Simulation summary

## CeCoIn5 (P4/mmm)
DFT-PBEsol results
Ce spin moment: 0.60 μB
Co spin moment: 0.00 μB